Calculated properties

At the r2SCAN+U level, Co4Cr16O39 (space group Pmm2) shows a Young's modulus of 286 GPa.